Formula & Space group & Functional & Remark & Result \\
\hline
Cs1 K3 S2 & P-4m2 & PET-MAD-S 1.6 (machine-learned potential) & - & volume of the unit cell 220.7 Å³; number of formula units Z 1; volume per atom 36.78 Å³ \\
As2 S3 & R-3c & DFT (r2SCAN) & doubtful: it relaxed to a cell whose proportions differ from the given one's by over 8% & volume of the unit cell (hexagonal axes, 30 atoms) 825.0 Å³ \\
Ga2 Hg1 S2 Se2 & C2 & HSE06+D3 & - & volume of the unit cell 325.4 Å³; number of formula units Z 2 \\
Ac1 O6 Sr2 Ta1 & P2$_{1}$/c & DFT (r2SCAN) & - & volume of the unit cell 311.4 Å³; number of atoms in the cell 20 \\
Ba2 Ca3 N6 Si2 & C2/m & DFT (r2SCAN) & - & volume of the unit cell (Z = 2) 424.1 Å³; volume per atom 16.31 Å³ \\
Cr2 Rh5 & C2/c & DFT-PBEsol & - & volume of the unit cell (28 atoms) 360.5 Å³ \\
Ag2 O4 Rb2 Th1 & C2/m & hybrid DFT (HSE06) & - & volume of the unit cell 357.5 Å³; number of formula units Z 2 \\
Al3 Ba2 Ga2 Sr1 & P6$_{3}$/mmc & DFT (r2SCAN) & - & volume of the unit cell (16 atoms) 442.1 Å³ \\
Bi8 Ga14 O36 Ru1 Zr1 & P2 & r2SCANh & - & volume of the unit cell (Z = 1) 794.4 Å³ \\
monoclinic Cr$_{3}$Se$_{4}$ & - & DFT (r2SCAN) & - & volume of the unit cell 280.1 Å³; number of atoms in the cell 14 \\
CuZnH2 & P4/mmm & DFT (r2SCAN) & - & volume of the unit cell (Z = 1) 34.35 Å³; volume per atom 8.588 Å³ \\
Al2 Cd2 Hf8 N5 & R3m & DFT (r2SCAN) & - & volume of the unit cell (hexagonal axes, Z = 3) 776.7 Å³ \\
L10 PtNi & - & SevenNet-0 (machine-learned potential) & - & volume of the unit cell (Z = 1) 26.77 Å³ \\
Ca1 F48 Mn23 & P1 & r2SCAN+U & - & volume of the unit cell 936.7 Å³; number of formula units Z 1 \\
As4 Cd3 Cs4 Zn1 & I-42m & DFT-PBEsol & - & volume of the unit cell 717.3 Å³; number of formula units Z 2 \\
Ni7Ir3 & C2/m & DFT (r2SCAN) & - & volume of the unit cell 237.0 Å³; number of atoms in the cell 20 \\